Simulation summary

Q: What does DFT-PBE give for Gd2O3 (Ia-3)?
A: The m_spin(Gd) is 6.79 μ_B.

Task: estimate the DFT-PBEsol result for tetragonal K2CdSnS4 (I-42m, no. 121) (+1.5% equibiaxial strain in (110), other strain components zero).
Answer: frequency of the lowest Γ-point optical mode (negative values denote imaginary frequencies) 63.69 1/cm, average electronic part of the relative permittivity 5.028 and orientationally averaged refractive index in the long-wavelength limit 2.242

Q: What does MACE-MPA-0+D3(BJ) (machine-learned potential) give for monoclinic Y2ZnSnN4 (Pm, no. 6) (remark: without LO-TO splitting)?
A: The highest Γ-point phonon frequency is 545 1/cm.

Q: What does r2SCAN+rVV10 give for monoclinic In2NpCl8 (C2/m, no. 12)?
A: The average volume per atom is 29.7 Å3/atom.